| Compound | Symmetry | Theory | Result |
|---|---|---|---|
| IrIn2O6 | Pnnm | r²SCAN | O 2p electron count per atom (filled states) 4.8; mean energy of the filled oxygen 2p states measured from the valence band edge -2.88 eV |
| UOBr | R-3m | r2SCAN+rVV10 | Br 4p electron count per atom (filled states) 5.2; DOS-weighted average of E − EF over occupied Br 4p states -4.20 eV |
| C20H15NO3 | P-1 | r2SCAN+rVV10 | C 2p electron count per atom (filled states) 2.8; mean energy of the filled carbon 2p states measured from the valence band edge -5.13 eV; H 1s electron count per atom (filled states) 0.7; mean energy of the filled hydrogen 1s states measured from the valence band edge -6.25 eV; O 2p electron count per atom (filled states) 4.6; mean energy of the filled oxygen 2p states measured from the valence band edge -4.73 eV |
| LiTlMn2Cl6 | C2/c | r2SCAN+U+rVV10 | Tl 6s electron count per atom (filled states) 2.0; mean energy of the filled thallium 6s states measured from the valence band edge -2.85 eV; Tl 6p electron count per atom (filled states) 0.8; Mn 3d electron count per atom (filled states) 5.2; mean energy of the filled manganese 3d states measured from the valence band edge -2.85 eV; Cl 3p electron count per atom (filled states) 5.6 |